| Formula | Space group | Theory | Remark | Result |
|---|---|---|---|---|
| trigonal CaFeTeO6 | P312 | r2SCAN+U | - | rigidity modulus 51 GPa; tensile modulus 132 GPa |
| ZrAl3/Ge(001) metal-semiconductor junction | - | r2SCAN with HSE06 band edges | this method failed its lab check | Schottky barrier to the conduction band 0.37 eV; Schottky barrier to the valence band 0.28 eV |
| K3InCl4 | Cmmm | r2SCAN+rVV10 | - | calculated smallest direct band-gap energy Eg,dir 3.78 eV |
| tetragonal Eu-In-Sn compound EuIn2Sn | P4/mmm | HSE | - | calculated band-gap energy 0.0 eV |
| HfTiN2 | P4/mmm | r2SCAN+rVV10 | - | net spin moment 0.0 Bohr magnetons per atom |
| Ni12IrZn3 | P4/mmm | r2SCAN with spin–orbit coupling | - | spin magnetisation 0.45 T |
| orthorhombic Mn3GeO4 | Pmn21 | r2SCAN+U | - | E_form -1.7 eV per atom |
| monoclinic Mg-In-Ga compound Mg5In5Ga2 | C2/m | r²SCAN | - | reflectivity at 450 nm 87 %; reflectivity at 550 nm 86 %; reflectivity at 633 nm 86 %; reflectivity at 650 nm 86 % |
| monoclinic copper iron aluminum oxide Cu2FeAlO5 | P2/c | r2SCAN+U | - | volume per atom 10 Å³ per atom |
| rhombohedral sodium cobalt bromide Na6CoBr8 | R-3m | r2SCAN+U+rVV10 | - | net spin moment 0.0 Bohr magnetons per atom |
| tetragonal Hf-Zn-In compound Hf2ZnIn | P4/mmm | r²SCAN | - | Hf 5d PDOS at EF (states/eV/Hf atom) 1.11; Zn 3d PDOS at EF (states/eV/Zn atom) 0.012; In 5s PDOS at EF (states/eV/In atom) 0.006; In 5p PDOS at EF (states/eV/In atom) 0.28 |
| (001)-oriented tetragonal tantalum nitride Ta4N5 surface | I4/m | r²SCAN | - | electron work function 2.9 eV |